First-principles data

- corundum-type indium oxide, T = 600 K: r2SCAN lattice thermal conductivity 7.2 W/(m K), lattice thermal conductivity without isotope scattering 7.2 W/(m K), phonon thermal conductivity κ$_{ph}$ in grains of size 100 nm 4.6 W/(m K), lattice thermal diffusivity (D$_{lat}$) 2.3 mm²/s, isochoric heat capacity per unit volume 3.05 MJ/(m³ K), anharmonic phonon line width in % of frequency (heat-capacity-weighted average) 4.1
- Sr2RhAl (space group R3m): PBEsol lowest optical phonon frequency at Γ (imaginary shown as negative) 70.55 cm-1, basal-plane resistivity due to electron-phonon scattering at 300 K 22.55 μΩ-cm, c-axis electron-phonon resistivity at 300 K 31.73 μΩ-cm, λ$_e$-ph 0.288, electronic MFP λ$_e$ (T = 300 K) 8.332 nm
- Rb$_2$GeBr$_6$ (space group #225): r2SCAN+rVV10 modulus of rigidity 9 GPa, E 24 GPa
- BiSiSe$_3$ (space group #148), As substituting for Se (As$_{\mathrm{Se}}$): HSE06 E(0/-) - E$_{VBM}$ 0.02 eV, E$_{CBM}$ - E(0/-) 1.28 eV
- BaAu$_2$Zn$_2$In (space group #164): r2SCAN real dielectric function ε$_1$(633 nm) -2.3, ε$_2$ at 633 nm 19
- ZrCuGeAs (space group P4/nmm): r2SCAN g(E$_F$) 0.14 per eV per atom
- cubic GaSb(100) on tetragonal SrS$_2$(001): r2SCAN+rVV10 work of separation W$_{sep}$ 1.72 J/m², shortest interatomic distance across the interface 2.33 angstrom, interfacial dipole -0.86 eV
- Cd$_{0.8125}$Zn$_{0.1875}$Se/Cd$_{0.5}$Mg$_{0.5}$S$_{0.3125}$Se$_{0.6875}$ heterostructure on InP(001): HSE06+SOC conduction-band edge of Cd0.5Mg0.5S0.3125Se0.6875 above that of Cd0.8125Zn0.1875Se 0.498 eV, valence-band edge of Cd0.8125Zn0.1875Se above that of Cd0.5Mg0.5S0.3125Se0.6875 0.525 eV, computed band gap of Cd0.8125Zn0.1875Se 1.46 eV, computed band gap of Cd$_{0.5}$Mg$_{0.5}$S$_{0.3125}$Se$_{0.6875}$ 2.48 eV
- Ta2Se3 (space group P21/m), (010) surface, 8.4 Å film: PBEsol γ$_{surf}$ 1.07 J/m²
- BaCr$_2$O$_4$ (space group #74): r2SCAN (remark: not the ground state) magnetic moment 0.00 μB/atom
- GaF3 (space group Fd-3m): r2SCAN Ga 4s orbital occupancy per atom 0.4, occupied Ga 4s band center relative to the valence band maximum -5.12 eV, Ga 4p orbital occupancy per atom 0.6, occupied Ga 4p band center relative to the valence band maximum -2.84 eV, F 2p orbital occupancy per atom 5.6, occupied F 2p band center relative to the valence band maximum -1.34 eV
- ordered Mn$_2$Ga$_{0.5}$Al$_{2.5}$ (space group #12): r2SCAN (remark: metallic, and in good metals electrons carry most of the heat) Pugh's ratio B/G 1.36, longitudinal acoustic velocity 6.25 km/s, v$_t$ 3.81 km/s, Debye-averaged speed of sound 4.21 km/s, Debye characteristic temperature 507 K, κ$_L$,min 1.3 W/(m K)
- barium zinc fluoride (space group #36), Ba 3d5/2 core level: HSE06 BE relative to the VBM 772.46 eV
- NaLi$_2$AsSe$_4$ (space group #121): r2SCAN+rVV10 density of states effective mass for electrons 0.50 mₑ, electron effective density of states (Nc) at 300 K 8.9e+18 per cm³, gap to the next-higher conduction band 2.38 eV, effective hole mass 1.6 mₑ, effective hole mass for density of states calculations 1.4 mₑ, hole effective density of states (Nv) at 300 K 4e+19 per cm³
- BaCuF$_4$ (space group #127): WC (remark: doubtful: it includes the strain energy of another functional's geometry) formation energy per atom -2.65 eV per atom
- Li$_3$BaNb$_4$O$_{12}$ (space group #204), neutral C interstitial (C$_{\mathrm{i}}$), pure-element reservoirs, 40-atom supercell: PBEsol defect formation enthalpy ΔH$_f$ 4.61 eV